formula; symmetry; case; functional; remark; result; expt.
Y0.75La0.25B4; P4/mbm; random alloy; r2SCAN meta-GGA; -; "average nearest-neighbor distance d(Y–B) 2.84 Å; average nearest-neighbor distance d(La–B) 2.86 Å"; -
monoclinic Ca2CeHfP4; P2/m, monoclinic; -; r2SCAN with spin–orbit coupling; -; "energy separation of the spin-split valence bands 0.00 meV; valence-band linear Rashba/Dresselhaus spin-splitting coefficient 0.00 eV Å; spin-orbit-induced spin splitting in the conduction band 0.00 meV; conduction-band spin-splitting coefficient α 0.00 eV Å"; -
hexagonal BaFe2Al9; P6/mmm, hexagonal; -; r2SCAN meta-GGA; -; ρ_calc 3.76 g/cm3; density 3.64 g/cm³ (single crystal, measured density)
hexagonal BaTiS3; P6_3/mmc, hexagonal; conduction electrons; HSE06 with spin–orbit coupling; -; "peak thermoelectric power factor per relaxation time at room temperature 5.6 ×10¹⁰ W/(m K² s); peak thermoelectric power factor per relaxation time at 600 K 15 ×10¹⁰ W/(m K² s); peak thermoelectric power factor per relaxation time at 900 K 25 ×10¹⁰ W/(m K² s)"; -
Pm-3m TiRe (100)/P2_13 RuGe (100); -; -; r2SCAN+rVV10; -; "minimum atom–atom distance between film and substrate 2.42 Å; dipole potential step across the interface 0.07 eV"; -
trigonal VTe2; P-3m1, trigonal; Zr at the vanadium position, 1 out of 9; r2SCAN+rVV10; -; "D(E) averaged from about 0.4 eV below to about 0.4 eV above EF 0.607 states/eV per atom; spin polarisation in the vicinity of the Fermi level 62.13 %; total spin moment per cell 11.19 μB; maximum local spin moment 1.761 μB"; -
Pm-3m CoAl (110)/Fd-3m Si (110); -; -; r2SCAN+rVV10; this method failed a lab check: work of separation; work of separation W_sep 3.10 J/m2; -
6H-perovskite Ba3NiRu2O9; -; -; r2SCAN+U; -; mh* (ab plane) 4.3 m_e; -